CsRbMgSe2 [I-4m2]; PET-OMAD-S (machine-learned potential); volume of the unit cell: 360.7 Å³; number of atoms in the cell: 10
tetragonal SrPd$_2$SiAs [I4mm]; HSE12; unit cell volume (10 atoms): 188.5 Å³